Calculated properties

[r²SCAN] tetragonal Ba3Ni2O6 (space group I4/mmm, No. 139): conventional cell volume (22 atoms) = 328.5 Å³, volume per atom = 14.93 Å³
[GGA-PBE] tetragonal Rb2SnCl6 (space group P4/mnc, No. 128): conventional cell volume (18 atoms) = 567.6 Å³
[MACE-MPA-0+D3(BJ) (machine-learned potential)] In4Se3S (space group Pm): conventional cell volume = 235.4 Å³, number of atoms in the cell = 8, volume per atom = 29.42 Å³
[GGA-PBEsol] CdCr2Se4 spinel: conventional cell volume (Z = 8) = 1217 Å³
[PET-MAD-S 1.6 (machine-learned potential)] monoclinic Zn2CdGe3As6 (space group C2, No. 5): conventional cell volume (Z = 2) = 564.9 Å³
[PET-MAD-S 1.6 (machine-learned potential)] cubic Mg6Bi2N (space group Fm-3m, No. 225): conventional cell volume (Z = 4) = 734.6 Å³
[r²SCAN+rVV10] tetragonal Na5Al3F14 (space group P4/mnc, No. 128): conventional cell volume (Z = 2) = 492.4 Å³
[PET-MAD-S 1.6 (machine-learned potential)] cubic ScZrZn2 (space group Fm-3m, No. 225): conventional cell volume (Z = 4) = 296.7 Å³
[r²SCAN] tetragonal IrRh6Cd (space group P4/mmm, No. 123): conventional cell volume (Z = 1) = 115.1 Å³
[mBEEF] trigonal Ti4CSb2N (space group P-3m1, No. 164): conventional cell volume = 115.4 Å³, number of atoms in the cell = 8
[GGA-PBEsol] trigonal TiSiO4 (space group P321, No. 150): conventional cell volume (12 atoms) = 227.8 Å³, volume per atom = 18.98 Å³
[HSE] BaCu2As2 (space group P4/nmm): conventional cell volume (Z = 2) = 199.9 Å³
[r²SCAN] rhombohedral AgReF6 (space group R-3, No. 148): conventional cell volume (hexagonal axes) = 370.1 Å³, number of formula units Z = 3
[GGA-PBEsol] BaSr2CaMg4Co4Sn8 (space group I4/mmm): conventional cell volume = 941.8 Å³, number of formula units Z = 2, volume per atom = 23.54 Å³
[r²SCAN] Ti3In (space group P4/mmm): conventional cell volume = 73.13 Å³, number of formula units Z = 1, volume per atom = 18.28 Å³
[r²SCAN] cubic Ga27As26Te (space group F-43m, No. 216): conventional cell volume (216 atoms) = 4998 Å³
[r²SCAN] tetragonal YPd5Au2 (space group P4/mmm, No. 123): conventional cell volume (Z = 1) = 133.8 Å³
[r²SCAN] Mg3Ag2Sn3 (space group Imm2): conventional cell volume = 380.3 Å³, number of atoms in the cell = 16, volume per atom = 23.77 Å³
[SevenNet-l3i5 (machine-learned potential)] tetragonal PbRu2SnO6 (space group P4/mmm, No. 123): conventional cell volume = 126.6 Å³, number of atoms in the cell = 10, volume per atom = 12.66 Å³
[PET-OMat-S (machine-learned potential)] orthorhombic Ni3Pt2Ga (space group Cmmm, No. 65): conventional cell volume (12 atoms) = 155.5 Å³
[r²SCAN+U] monoclinic CoGaNbO6 (space group Pc, No. 7): conventional cell volume (Z = 8) = 709.9 Å³
[r²SCAN] tetragonal WTi8 (space group I4/mmm, No. 139): conventional cell volume = 306.6 Å³, number of formula units Z = 2
[WC] cubic Cu7Ga (space group Fm-3m, No. 225): conventional cell volume = 380.1 Å³, number of atoms in the cell = 32, volume per atom = 11.88 Å³
[PET-OMAD-S (machine-learned potential)] tetragonal TaPd2Cu (space group I4/mmm, No. 139): conventional cell volume (Z = 2) = 114.5 Å³